Crystal & Space group & System & Theory & Remark & Result \\
\hline
strontianite (strontium carbonate) & - & Na_Sr, under the most favorable growth conditions for the defect & r2SCAN with HSE06 band edges & further charges may be stable & formation energy at the VBM for charge state 0 0.99 eV; formation energy at the VBM for charge state -1 2.66 eV \\
Mo2ZnO7 & P2_1, No. 4 & F_O, 2a site (0.25, 0.79, 0.41), most favorable growth conditions for the defect & r2SCAN with HSE06 band edges & - & formation energy at the VBM for charge state +1 -2.23 eV; formation energy at the VBM for charge state 0 1.28 eV; formation energy at the VBM for charge state -1 5.88 eV \\
WSc6O12 & R-3, No. 148 & Sc_i, under the most favorable growth conditions for the defect & r2SCAN with HSE06 band edges & further charges may be stable & formation energy at the VBM for charge state +3 -6.39 eV; formation energy at the VBM for charge state +2 -2.80 eV \\
Cd2Cu2Ba2S5 & C2/m, No. 12 & Va_Cu, under the most favorable growth conditions for the defect & r2SCAN with HSE06 band edges & further charges may be stable & formation energy at the VBM for charge state +1 1.47 eV; formation energy at the VBM for charge state 0 0.93 eV; formation energy at the VBM for charge state -1 1.14 eV \\
olivine magnesium orthogermanate & - & Ge_i, under the most favorable growth conditions for the defect & r2SCAN with HSE06 band edges & - & formation energy at the VBM for charge state +3 -4.19 eV; formation energy at the VBM for charge state +2 -2.27 eV; formation energy at the VBM for charge state +1 2.07 eV; formation energy at the VBM for charge state 0 6.15 eV \\
C8H4F3N & P2_1/c, No. 14 & Va_H, Wyckoff position 4e at (0.1, 0.15, 0.89), chemical potentials fixed by the host's decomposition products & r2SCAN+rVV10 with HSE06 band edges & - & formation energy at the VBM for charge state +1 -0.79 eV; formation energy at the VBM for charge state 0 1.57 eV; formation energy at the VBM for charge state -1 5.99 eV \\
TaBaF7 & Pa-3, No. 205 & F_i, under the most favorable growth conditions for the defect & r2SCAN with HSE06 band edges & - & formation energy at the VBM for charge state +1 0.49 eV; formation energy at the VBM for charge state 0 2.36 eV; formation energy at the VBM for charge state -1 4.89 eV \\
PZT 50/50 & P4mm, No. 99 & Va_Ti, under the most favorable growth conditions for the defect & r2SCAN with HSE06 band edges & further charges may be stable & formation energy at the VBM for charge state -2 7.12 eV; formation energy at the VBM for charge state -4 8.42 eV \\